{"formula": "Mg2Sb", "sg": "C2/m", "xc": "r2SCAN meta-GGA", "volume per atom [Å³ per atom]": 23.9}